| Crystal | Symmetry | Functional | Density of states at the Fermi energy [per eV per atom] |
|---|---|---|---|
| V₈Sn | I4/mmm | r2SCAN | 1.00 |
| monoclinic FeGe | - | r2SCAN | 0.45 |
| Ca2GaBiSb | Pmmn | r2SCAN+rVV10 | 0.28 |
| Ni12AlGe3 | P4/mmm | r2SCAN | 0.55 |
| CuNiRhO₄ | Imma | r2SCAN+U | 0.31 |
| Hf₅ZrFe₆ | Cmmm | r2SCAN | 0.33 |
| Sc₂Rh₄GaGe | P4/mmm | r2SCAN | 0.56 |
| SrMnGa2Ge | P4/mmm | r2SCAN | 0.32 |
| Sn₅AsP₄ | Immm | r2SCAN | 0.30 |
| ZrCuAgZn | F4̄3m | r2SCAN | 0.33 |
| Y2Pt4ZnSi3 | P-4m2 | r2SCAN | 0.44 |
| Ba5In2Ge | I4/mcm | r2SCAN | 0.49 |
| wurtzite HgTe | - | r2SCAN+rVV10 | 0.004 |
| Ca₄ZnIn₂ | R3̄m | r2SCAN | 0.78 |
| La₄Pd₃Au | Pmm2 | r2SCAN | 0.81 |
| Ti₃Ni₂Au₃ | P6̄2m | r2SCAN | 0.65 |
| YZr₂Co₃ | P4/mmm | r2SCAN | 0.38 |
| Sr3CoFe2O9 | C2/m | r2SCAN+U | 0.077 |
| Y2RuIn | P4/mmm | r2SCAN | 0.40 |
| Cr₅SiB₂ | I4/mcm | r2SCAN | 0.34 |
| Pd5Pt2Au2 | P-1 | r2SCAN | 1.23 |
| ScPdP | Pnma | r2SCAN | 0.034 |
| Ba3Zn2As4 | C2/m | r2SCAN+rVV10 | 0.089 |
| Y₂CrFe | R3m | r2SCAN | 0.87 |
| HgSnBi₂ | R3̄m | r2SCAN+rVV10 | 0.55 |
| BaAg₅Sn₇ | Imm2 | r2SCAN | 0.34 |
| Bi₂MgO₅ | Cmcm | r2SCAN | 0.28 |
| Ag4As | I4/m | r2SCAN | 0.34 |
| La₄Y₅ | I4/mmm | r2SCAN | 0.91 |
| CaPd6Ga4 | P-6m2 | r2SCAN | 0.30 |
| ZrNb₂Sb | Cmcm | r2SCAN | 0.59 |
| Zr₂Rh₃Si₄ | Cmce | r2SCAN | 0.32 |